crystal, space group, case, experimental value, method, result
hcp metallic silver, -, started as hcp, "Ag (Fm-3m): Young's modulus = 75 GPa (293 K), transverse speed of sound = 1.59 km/s (polycrystal, 293 K); Ag (fcc): longitudinal speed of sound = 3650 m/s (mode not stated in source); Ag (fcc, Fm-3m): shear modulus = 30.3 GPa, Poisson's ratio = 0.37 (annealed)", PET-OMAD-S (machine-learned potential), shear modulus (VRH average) 40.87 GPa; E_Hill 109.6 GPa; energy relative to the face-centred cubic (fcc) structure 6.94 meV/atom; Poisson's ratio νH in the Hill approximation 0.341; aggregate compressional wave velocity VP 3.965 km s⁻¹; polycrystalline transverse sound velocity 1.948 km s⁻¹
tantalum tungsten carbide (TaWC), P3m1, -, -, PET-MAD-S 1.6 (machine-learned potential), shear modulus (VRH average) 129.0 GPa; E_Hill 337.2 GPa; single-crystal elastic constant C11 473.5 GPa; single-crystal elastic constant C12 185.1 GPa; single-crystal elastic constant C13 203.8 GPa; single-crystal elastic constant C33 493.2 GPa
strontium nitride chloride (Sr2NCl), R-3m, -, -, GGA-PBEsol, shear modulus (VRH average) 32.12 GPa; E_Hill 80.25 GPa; single-crystal elastic constant C11 102.6 GPa; single-crystal elastic constant C12 31.55 GPa; single-crystal elastic constant C13 29.83 GPa
zirconium platinum germanide (ZrPtGe), F-43m, -2% biaxial strain in the (111) plane, -, GGA-PBEsol, shear modulus (VRH average) 67.07 GPa; E_Hill 178.7 GPa; strain energy 14.74 meV/atom; half-trace of the in-plane stress tensor (compression negative) -5.998 GPa; Poisson's ratio νH in the Hill approximation 0.332
gallium aluminum nitride (GaAlN2), R-3m, +2% biaxial strain in the (11-20) plane, -, GGA-PBEsol, shear modulus (VRH average) 155.8 GPa; E_Hill 376.3 GPa; strain energy 12.45 meV/atom; half-trace of the in-plane stress tensor (compression negative) 11.37 GPa; Poisson's ratio νH in the Hill approximation 0.208
SrAl2Si2, P-3m1, -, -, PET-OMAD-S (machine-learned potential), shear modulus (VRH average) 35.17 GPa; E_Hill 87.66 GPa; single-crystal elastic constant C11 116.0 GPa; single-crystal elastic constant C12 36.54 GPa; single-crystal elastic constant C13 32.24 GPa; single-crystal elastic constant C33 88.86 GPa
cesium copper bismuth fluoride (Cs2CuBiF6), P4/mmm, -, -, GGA-PBEsol, shear modulus (VRH average) 15.20 GPa; E_Hill 39.12 GPa; single-crystal elastic constant C11 108.2 GPa; single-crystal elastic constant C12 30.84 GPa; single-crystal elastic constant C13 17.82 GPa; single-crystal elastic constant C33 20.38 GPa
L12 Pd3Sn, Pm-3m, on the lattice of Pd3Pb, -, DFT-LDA, shear modulus (VRH average) 57.46 GPa; E_Hill 153.1 GPa; single-crystal elastic constant C11 212.1 GPa; single-crystal elastic constant C12 121.6 GPa; single-crystal elastic constant C44 67.45 GPa; Poisson's ratio νH in the Hill approximation 0.332